## chalcopyrite ZnSnSb2
PET-OMat-S (machine-learned potential) results
cell volume: 525.2 Å³
number of atoms in the cell: 16

## SnH in P42/mmc
rev-vdW-DF2 results
conventional cell volume: 72.50 Å³
number of atoms in the cell: 4

## AgTcO4F in P-1, No. 2
r²SCAN+rVV10 results
unit cell volume: 186.3 Å³
number of atoms in the cell: 14
volume per atom: 13.31 Å³

## CuAsS in Pbcn, No. 60
r2SCAN results
cell volume V: 1386 Å³
number of atoms in the cell: 72
volume per atom: 19.25 Å³

## Mg8Si3Ge in Pm-3m, No. 221
PBEsol results
unit-cell volume: 253.9 Å³
number of formula units Z: 1
volume per atom: 21.16 Å³

## Ca2NiN2 in I4/mmm, No. 139
PBE0 results
volume of the unit cell: 154.3 Å³
number of atoms in the cell: 10

## Zn2SeIBr in Imm2, No. 44
HSE06+D3 results
unit cell volume (Z = 2): 276.2 Å³

## Pr2Al2Ge in Immm
r2SCAN results
unit cell volume: 243.7 Å³
number of formula units Z: 2

## Ba2SrTi3O9 in P3m1
rigid-ion Morse (force field) results
remark: doubtful
unit cell volume: 188.7 Å³
number of formula units Z: 1
volume per atom: 12.58 Å³

## NiAu in R-3m, No. 166
LDA results
unit cell volume (hexagonal axes, 6 atoms): 82.42 Å³

## CoNiGeSi in Pmc21, No. 26
PET-OMat-S (machine-learned potential) results
volume of the conventional unit cell (8 atoms): 101.5 Å³
volume per atom: 12.69 Å³

## LaRu2GeP in I4mm, No. 107
HSE06 results
volume of the conventional unit cell: 176.1 Å³
number of atoms in the cell: 10

## GaAl5PAs5 in P3m1
r2SCAN results
cell volume (Z = 1): 269.6 Å³

## Ti6CoNi in P-6m2, No. 187
MACE-MPA-0 (machine-learned potential) results
unit cell volume (Z = 1): 123.8 Å³

## stannite-type Cu2ZnGeTe4
PET-OMAD-S (machine-learned potential) results
unit cell volume (16 atoms): 428.5 Å³
volume per atom: 26.78 Å³

## Ba7Sr5Mo4N16 in P21, No. 4
r2SCAN results
cell volume: 1277 Å³
number of formula units Z: 2
volume per atom: 19.96 Å³

## Sc2Pt4ZnCd in Cmmm, No. 65
HISS results
unit cell volume: 259.8 Å³
number of formula units Z: 2
volume per atom: 16.24 Å³

## AgAuSn in F-43m, No. 216
vdW-DF3-opt1 results
unit cell volume (Z = 4): 264.7 Å³

## Cr7Ir in P4/mmm
r2SCAN results
remark: doubtful
cell volume V (8 atoms): 106.3 Å³
volume per atom: 13.29 Å³

## VCr in Fd-3m, No. 227
SevenNet-0 (machine-learned potential) results
unit cell volume: 196.8 Å³
number of atoms in the cell: 16

## LiCrF4 in I41md, No. 109
r²SCAN+U results
cell volume V: 250.1 Å³
number of atoms in the cell: 24
volume per atom: 10.42 Å³

## HfNbO4 in Pmn21, No. 31
PBE results
unit-cell volume (Z = 2): 149.8 Å³

## Hf3Ge2 in P4/mbm, No. 127
r²SCAN+rVV10 results
cell volume V (Z = 2): 185.7 Å³

## In4Ga4As4Bi3Sb in R3m, No. 160
PBEsol results
volume of the conventional unit cell (hexagonal axes, Z = 3): 1416 Å³

## NpI3 in Cmcm
r²SCAN+rVV10 results
cell volume: 604.3 Å³
number of formula units Z: 4

## YZr2Al in P4/mmm, No. 123
HSE12 results
cell volume (4 atoms): 90.48 Å³

## anti-CdI2-type Ti2O
LDA results
unit-cell volume (Z = 1): 34.67 Å³

## HfGe4SiN8 in C2/m, No. 12
PBEsol results
unit cell volume: 289.9 Å³
number of atoms in the cell: 28

## YHf7TaAl3 in P4mm, No. 99
r2SCAN results
cell volume V (12 atoms): 246.2 Å³

## Ir4Rh in I4/m, No. 87
r2SCAN results
conventional cell volume (Z = 2): 141.8 Å³

## α-quartz SiO2 in P3121
PBEsol results
cell volume V (9 atoms): 116.1 Å³

## AgInTe2O8 in C2/m
revTPSS results
unit cell volume (Z = 2): 394.1 Å³